Simulation summary

Formula  Space group  experimental value  Theory  Result
Th2Pd  I4/mcm  -  DFT (r2SCAN)  electrical resistivity along the a axis at 300 K 51 micro-ohm cm; resistivity parallel to c at 300 K 50 micro-ohm cm
orthorhombic Zr₂Zn₃Ga₃  Pmmm  -  DFT (r2SCAN)  electrical resistivity along the a axis at 300 K 9.3 micro-ohm cm; ρ (I ∥ b) at 300 K 9.9 micro-ohm cm; resistivity parallel to c at 300 K 10 micro-ohm cm
δ-Ni₅Ga₃  -  -  DFT (r2SCAN)  electrical resistivity along the a axis at 300 K 12 micro-ohm cm; ρ (I ∥ b) at 300 K 17 micro-ohm cm; resistivity parallel to c at 300 K 14 micro-ohm cm
ErPdIn  P-62m  -  DFT (r2SCAN)  electrical resistivity along the a axis at 300 K 74 micro-ohm cm; resistivity parallel to c at 300 K 28 micro-ohm cm
orthorhombic Sc₄GeTe₃  Cmmm  -  DFT (r2SCAN)  electrical resistivity along the a axis at 300 K 38 micro-ohm cm; ρ (I ∥ b) at 300 K 36 micro-ohm cm; resistivity parallel to c at 300 K 31 micro-ohm cm
Sc2MgRh3  P4/mmm  -  DFT (r2SCAN)  electrical resistivity along the a axis at 300 K 5.7 micro-ohm cm; resistivity parallel to c at 300 K 4.0 micro-ohm cm
Y3ZrN4  Cmmm  -  DFT (r2SCAN)  electrical resistivity along the a axis at 300 K 16 micro-ohm cm; ρ (I ∥ b) at 300 K 17 micro-ohm cm; resistivity parallel to c at 300 K 17 micro-ohm cm
tetragonal Hf₂Ga  I4/mcm  -  DFT (r2SCAN)  electrical resistivity along the a axis at 300 K 57 micro-ohm cm; resistivity parallel to c at 300 K 22 micro-ohm cm
YAu2Si2  I4/mmm  -  DFT (r2SCAN)  electrical resistivity along the a axis at 300 K 18 micro-ohm cm; resistivity parallel to c at 300 K 17 micro-ohm cm
β-WB  Cmcm  resistivity 86 μΩ cm (β)  PBEsol+SOC  electrical resistivity along the a axis at 300 K 18 micro-ohm cm; ρ (I ∥ b) at 300 K 14 micro-ohm cm; resistivity parallel to c at 300 K 13 micro-ohm cm
tetragonal Mn₅Ga₂Si  I4/mmm  -  DFT-PBEsol  electrical resistivity along the a axis at 300 K 26 micro-ohm cm; resistivity parallel to c at 300 K 23 micro-ohm cm